monoclinic Ba$_{3}$As$_{2}$S$_{7}$ (C2/c, #15) by r²SCAN+rVV10 -> hull distance 7 meV atom⁻¹, crystal binding energy relative to isolated atoms 4.27 eV atom⁻¹, density ρ 3.83 g/cc
tetragonal FrLiMgTe$_{2}$ (I-4m2, #119) by r²SCAN+rVV10 -> m$_{e}$* in the ab plane 0.37 m0, effective electron mass in the c direction 0.43 m0
HfTi2Cu3Ga3 (Amm2) by HSE06 hybrid DFT -> E$_{f}$ -0.3 eV atom⁻¹
rhombohedral ordered Sn$_{1.5}$Si$_{1.5}$N$_{4}$ (R-3m, #166) by HISS+SOC -> elastic constant C$_{13}$ 115.5 GPa, elastic constant C$_{33}$ 624.6 GPa, elastic constant C$_{44}$ 151.1 GPa, Poisson's ratio (Voigt–Reuss–Hill average) 0.246, empirically predicted hardness H$_{V}$ 25.08 GPa, isotropic aggregate V$_{P}$ 8.799 km s⁻¹
hexagonal SrZnPoO (P6$_{3}$mc, #186) by r2SCAN meta-GGA -> hull distance 26 meV atom⁻¹, crystal binding energy relative to isolated atoms 3.75 eV atom⁻¹, density ρ 6.36 g/cc, E$_{form}$ (SOC) -1.622 eV atom⁻¹
rhombohedral CaGeTe$_{2}$ (R-3m, #166) by r²SCAN0 -> theoretical electronic band gap 2.9 eV
tetragonal FeNi$_{2}$Al$_{3}$ (P4/mmm, #123) by PET-OMat-S (machine-learned potential) -> elastic constant C$_{44}$ 122.0 GPa, maximum phonon frequency at Γ (simulation cell) 382.6 cm^-1, Poisson's ratio (Voigt–Reuss–Hill average) 0.275, isotropic aggregate V$_{P}$ 6.884 km s⁻¹, S-wave velocity of the polycrystalline material 3.836 km s⁻¹, Debye characteristic temperature from elastic data 556.9 K
Tl$_{2}$HSBr, (100) slab, approximately 12 Å thick, indexed in the ordered unit cell, with K on the outermost Tl sites by HSE06 hybrid DFT -> E$_{vac}$ − E$_{CBM}$ 2.3 eV
orthorhombic CoB (cobalt monoboride) (Pnma, #62), dilute O$_{\mathrm{B}}$ by r2SCAN meta-GGA (remark: with a chemical potential of -0.57 eV for the replaced atom) -> solution energy relative to the elemental solute 2.24 eV
monoclinic Ba$_{2}$PrRuO$_{6}$ (C2/m, #12) by r2SCAN meta-GGA -> Ba-projected ⟨ω$_{ph}$⟩ 89 cm^-1, Pr-projected ⟨ω$_{ph}$⟩ 155 cm^-1, Ru-projected ⟨ω$_{ph}$⟩ 264 cm^-1, O-projected ⟨ω$_{ph}$⟩ 362 cm^-1
Ba3YTc2O9 (P63/mmc) by r2SCAN meta-GGA -> EFG tensor eigenvalue V$_{zz}$ for Y 0.36 ×10²¹ V/m², EFG asymmetry parameter η at the Y site 0.00, EFG tensor eigenvalue V$_{zz}$ for Tc -2.58 ×10²¹ V/m², EFG asymmetry parameter η at the Tc site 0.00, absolute value of the nuclear quadrupole coupling constant of technetium 8.05 MHz, highest NQR transition frequency for Tc 1.34 MHz
orthorhombic Ca$_{3}$GaAs$_{3}$ (Pnma, #62), hole transport by HSE06+SOC -> thermopower at 300 K for a doping level of 1e+18 cm⁻³ 367 uV/K, thermopower at 300 K for a doping level of 1e+19 cm⁻³ 188 uV/K, thermopower at 300 K for a doping level of 1e+20 cm⁻³ 86 uV/K, thermopower at 300 K for a doping level of 1e+21 cm⁻³ 12 uV/K
rhombohedral BaNiRh$_{2}$ (R3m, #160) by r2SCAN meta-GGA -> shortest Rh–Rh bond length 2.51 Å, first-neighbor distance r(Ni–Rh) 2.52 Å, first-neighbor distance r(Ba–Ni) 2.98 Å
monoclinic C$_{10}$H$_{8}$CuN$_{10}$ (P2$_{1}$/c, #14) by r²SCAN+rVV10 -> net spin moment 0.0 μB/atom
orthorhombic Zr$_{2}$N (Pnnm, #58) by LAK -> average volume per atom 17 A^3/atom
monoclinic La$_{3}$Fe$_{4}$CmO$_{12}$ (Pm, #6) by r²SCAN+U -> effective electron mass in the c direction 6.6 m0, electron m* (∥ b) 15 m0, m$_{e}$* along a 29 m0